Crystal, Space group, Functional, Result, observed
Ga₄Pt₄Mg₃, #71, DFT (r2SCAN), real relative permittivity (n² − k²) at 633 nm -12; imaginary part of the dielectric function at 633 nm 14, -
monoclinic CuO, C2/c, r²SCAN+D4, ΔHf -0.78 eV atom⁻¹, formation enthalpy = -157 kJ/mol (298 K)
ZnRh₆Zr₅, #71, DFT (r2SCAN), ΔHf -0.79 eV atom⁻¹, -
Zn₃P₂(101) [P4₂/nmc]/GaGeTe(0001) [R-3m] heterointerface, -, r²SCAN+rVV10 with HSE06 band edges, valence band step from GaGeTe to Zn₃P₂ 0.52 eV; conduction band step from GaGeTe to Zn₃P₂ 0.89 eV, -